Simulation summary

## Ag7S2ClF2 in Imm2
r2SCAN results
mean electron effective mass: 0.34 electron masses

## MnZrO3 in R3c
r²SCAN+U results
mean electron effective mass: 3.70 electron masses

## Pb7SSe5Te in R3m, rhombohedral
r2SCAN results
remark: doubtful
mean electron effective mass: 0.16 electron masses

## CuSbSe3Sr in P21/m, monoclinic
r²SCAN+rVV10 results
mean electron effective mass: 0.30 electron masses

## ordered Ba4.5Ca1.5La2Fe4O15 in P1, triclinic
r²SCAN+U results
mean electron effective mass: 18.00 electron masses

## O4ScTa in C2/m, monoclinic
BEEF-vdW results
mean electron effective mass: 0.98 electron masses

## InGa2B2P5 in R3m
SCAN+rVV10 results
mean electron effective mass: 0.32 electron masses

## Ge2N2O in Cmc21, orthorhombic, -2% uniaxial deformation along [010]
LDA results
mean electron effective mass: 0.35 electron masses

## Hg2PbTe4Zn in P-4m2, tetragonal
PBEsol results
mean electron effective mass: 0.17 electron masses

## F3OSb in P-1, triclinic
r²SCAN+rVV10 results
mean electron effective mass: 0.71 electron masses

## ZnMoO4·H2O in C2/c, monoclinic
r2SCAN results
mean electron effective mass: 1.60 electron masses

## BaO6PuY in P-31c, trigonal
r2SCAN results
mean electron effective mass: 20.00 electron masses

## F6MoSb in R-3, rhombohedral
PBEsol results
mean electron effective mass: 0.80 electron masses

## Ag2GeHgS4 in Pc, monoclinic, carriers: electrons
HSE06 with spin-orbit coupling where it matters, over all directions results
mean electron effective mass: 0.17 electron masses

## GaPS3Te in P1, triclinic
r²SCAN+rVV10 results
mean electron effective mass: 0.75 electron masses

## FeV2O6 in P1
r²SCAN+U results
mean electron effective mass: 4.90 electron masses